DFT results

We ran r2SCAN+rVV10 with HSE06 band edges on tetragonal InGaAs2(100) [zincblende (110)] grown on orthorhombic Bi2Al4O9(100), fit 2 and found that its E_v(InGaAs2) - E_v(Bi2Al4O9) is 2.47 eV and its E_c(InGaAs2) - E_c(Bi2Al4O9) is -0.831 eV.

When the (11-1) monoclinic AgPdF4 surface (C2/m) is calculated with DFT-r2SCAN, the γ_surf is 0.40 J m-2.